Calculated properties

Crystal & Space group & Method & Result \\
\hline
CsY2F7 & Cmmm & DFT-r2SCAN & unit cell volume 354.4 Å³; number of atoms in the cell 20; volume per atom 17.72 Å³ \\
Pt$_2$Te$_3$ & R-3m & r²SCAN+rVV10 & unit cell volume (hexagonal axes, Z = 6) 720.3 Å³ \\
PtMo$_3$ & P2/m & DFT-PBEsol & unit cell volume 60.97 Å³; number of formula units Z 1 \\
Fe$_7$Co & Fm-3m & EAM (force field) & unit cell volume 374.7 Å³; number of atoms in the cell 32 \\
Co2Pd & Pnma & DFT-r2SCAN & unit cell volume 147.5 Å³; number of formula units Z 4; volume per atom 12.29 Å³ \\
Zn$_4$AuHf & P6/mmm & DFT-PBEsol & unit cell volume (Z = 1) 92.75 Å³ \\
Bi$_2$GeO$_4$F$_2$ & I4/mmm & DFT-PBE & unit cell volume (Z = 2) 225.5 Å³ \\
AgCs$_2$I$_3$ & Pnma & HSEsol & unit cell volume 1082 Å³; number of formula units Z 4; volume per atom 45.09 Å³ \\
Au$_2$S (gold(I) sulfide) & Pn-3m & DFT-PBE & unit cell volume 154.4 Å³; number of atoms in the cell 6; volume per atom 25.73 Å³ \\
MgLaPtIn3 & Pmma & DFT-PBEsol & unit cell volume 270.9 Å³; number of formula units Z 2 \\
AlThSiC$_2$ & P3m1 & vdW-DF-cx & unit cell volume (Z = 1) 65.80 Å³; volume per atom 13.16 Å³ \\
rock-salt TlBr & Fm-3m & DFT-PBEsol & unit cell volume 281.9 Å³; number of atoms in the cell 8; volume per atom 35.23 Å³ \\